Calculated properties

Within SevenNet-0 (machine-learned potential), the (100) surface of ZrNbN (space group P4/nmm, No. 129) (4.9 Å thin film) is found to have a surface formation energy of 1.88 J/m^2.

Cs2AgBiCl6 double perovskite (space group Fm-3m) was studied in r²SCAN+rVV10 and r²SCAN, where its effective LO phonon energy ħω_LO equals 21 meV.

Within DFT-r2SCAN, a dilute Co impurity in Ti<sub>3</sub>AlC<sub>4</sub> (space group Pm-3m, No. 221) (remark: it replaces Al) is found to have an enthalpy of solution at saturation of 1.04 eV, a relaxation volume ΔV<sub>rel</sub> of -3.0 Å³ per solute atom and a magnetic moment of the solute atom of 1.4 Bohr magnetons.

CaLaO<sub>2</sub>I (space group P2<sub>1</sub>/m, No. 11) was studied in r²SCAN+rVV10, where its energy above the ground-state hull equals 68 meV atom⁻¹, its cohesive energy (E<sub>coh</sub>) equals 5.82 eV/atom, its theoretical density equals 4.68 g cm⁻³ and its heat of formation with spin-orbit effects included equals -3.101 eV/atom.

Rb4U3SnS12 (space group Im-3m) was studied in r²SCAN+rVV10, where its Rb 4p orbital occupancy per atom equals 6.0, its centre of gravity of the occupied Rb 4p states with respect to the top of the valence band equals -10.37 eV, its U 6d orbital occupancy per atom equals 3.0, its U 5f orbital occupancy per atom equals 2.8, its centre of gravity of the occupied U 5f states with respect to the top of the valence band equals -1.73 eV and its Sn 5s orbital occupancy per atom equals 1.6.

Ca<sub>2</sub>WInO<sub>6</sub> (space group Fm-3m, No. 225) (pressurized to 4 GPa) was studied in DFT-r2SCAN, where its volume per atom equals 12.8 Å³/atom.

Within DFT-r2SCAN, kravtsovite (PdAg<sub>2</sub>S) is found to have a R at λ = 450 nm of 40 %, a R at λ = 550 nm of 39 %, a R at λ = 633 nm of 37 % and a R at λ = 650 nm of 37 %.

Al3PAsSb (space group C2221) was studied in DFT-PBEsol, where its polycrystalline longitudinal elastic wave velocity v<sub>l</sub> equals 5.757 km s⁻¹, its isotropic aggregate V<sub>S</sub> equals 3.221 km s⁻¹ and its Debye temperature from elastic constants equals 370.8 K.

Within r²SCAN+rVV10 with HSE06 band edges, a N substitutional on S in SrY<sub>2</sub>S<sub>4</sub> (space group Cmcm, No. 63) (Wyckoff site 8f, x = 0, y = 0.27, z = 0.61) (remark: further charges may be stable) is found to have a no-phonon line energy for electron trapping by the defect in charge state 0 of 1.65 eV, a Franck–Condon relaxation energy on electron trapping by the 0 charge state of 0.61 eV, an average phonon energy ⟨ħω⟩ for electron trapping at a defect of charge 0 of 31 meV, a lower-bound estimate of the Huang–Rhys parameter S for electron trapping in charge state 0 of 20.1, a classical energy barrier to non-radiative electron capture by the defect in charge state 0 of 0.44 eV and a photoluminescence peak energy for radiative recombination of a conduction-band electron with the defect in charge state 0 of 1.04 eV.

Co<sub>2</sub>NiPt (space group P4/mmm, No. 123) (u: 7.3, double counting: fixed, bands: r2scan, kelvin: 600) was studied in r²SCAN+DMFT at 600 K with U = 7.3 eV and a fixed double counting, where its magnetic-ion PDOS normalized to the total DOS at the poorer DMFT gap edge (0 when the gap is absent or determined by a wide band) equals 0.00 %.

FrCl5 (space group C2/m) was studied in r²SCAN+rVV10, where its electron DOS effective mass equals 3.0 m0, its N<sub>c</sub> at 300 K equals 1.3e+20 cm⁻³, its energy of the next conduction band above the lowest one equals 0.48 eV, its effective mass (holes) equals 2.6 m0, its hole density-of-states effective mass equals 5.3 m0 and its effective density of states in the valence band at 300 K equals 3e+20 cm⁻³.

Measurements on CdGa2S4 (defect chalcopyrite, I-4) find a density of 4.03 g/cm³. Within DFT-r2SCAN, CdGa<sub>2</sub>S<sub>4</sub> (space group P-42m, No. 111) is found to have a cell length a of 5.223 angstrom, a unit-cell edge length c of 5.839 angstrom, a theoretical density of 3.963 g cm⁻³ and a nearest-neighbor distance averaged over all atoms of 2.330 angstrom.

Within DFT-r2SCAN, the (201) surface of Be<sub>8</sub>Sn<sub>8</sub>SbAs<sub>12</sub>P<sub>3</sub> (space group C2, No. 5) is found to have a surface formation energy of 0.86 J/m^2.

Mn<sub>2</sub>Pd<sub>6</sub>Au (space group Fmmm, No. 69) was studied in r²SCAN with spin–orbit coupling, where its magneto-crystalline anisotropy energy density K<sub>MCA</sub> equals 0.50 MJ/m³ and its E<sub>MAE</sub> equals 0.21 meV per magnetic atom.

Within DFT-r2SCAN, YPd<sub>3</sub>S<sub>4</sub> (space group Pm-3n, No. 223) is found to have a mean Bader charge on yttrium atoms of 2.07 e, a mean Bader charge on palladium atoms of 0.30 e and a mean Bader charge on sulfur atoms of -0.74 e.

Within DFT-r2SCAN, Pt occupying the Ti site at the junction of C49 TiSi<sub>2</sub>(010) with Si(001) (0.84×10¹⁴ cm⁻²) (remark: another sort of site lies lower; the contact is strongly strained; an idealized interface; this method failed its lab check) is found to have a difference in dopant formation energy, interface minus bulk C49-TiSi<sub>2</sub> of -2.57 eV.

Within SOGGA, neutral antisite Al on the Ga sublattice (next to 3 P and 1 Sb) in Ga<sub>4</sub>Al<sub>2</sub>P<sub>3</sub>Sb<sub>3</sub> (space group Pm, No. 6) (24 atoms per supercell, pure elements as reference) is found to have a defect formation energy of -0.16 eV.

Within DFT-r2SCAN, K3NbO2SeS (space group Cmm2) is found to have a formation energy per atom of -1.94 eV/atom.

Within r²SCAN+rVV10, Ba3SeS2 (space group P-3m1) is found to have an electron effective mass of 0.44 m0.

Within GFN1-xTB (tight binding), rhombohedral graphite (C) (space group R-3m) is found to have a total energy with respect to the diamond structure of 212.2 meV atom⁻¹.

La2PdAs2 (space group P63/mmc) (+3% biaxial strain in the (0001) plane) was studied in optB88-vdW, where its calculated band gap equals 0.00 eV.

Co5RuGa6 (space group Cmmm) was studied in DFT-r2SCAN, where its plasma frequency equals 3.29 eV, its Fermi velocity v<sub>F</sub> (rms) equals 4.94 ×10⁵ m/s, its ρ<sub>0λ</sub> product equals 24.8 ×10⁻¹⁶ Ω m², its ω<sub>p</sub>,min equals 3.14 eV, its max. plasma freq. equals 3.54 eV and its ρ<sub>0λ</sub> along the best axis equals 22.0 ×10⁻¹⁶ Ω m².

Within DFT-r2SCAN, Mg<sub>4</sub>SSe<sub>2</sub>Te (space group R3m, No. 160) is found to have a directional harmonic mean hole mass ⟨1/m<sub>h</sub>*⟩⁻¹ of 0.512 m0.

Within DFT-r2SCAN, HgP2 (space group R3m) is found to have a temperature derivative of the conduction band minimum energy at 300 K without thermal expansion of -0.13 meV/K, a ZPR_c at fixed lattice constants of -44 meV and a conduction band edge shift at 300 K (fixed lattice) of -63 meV.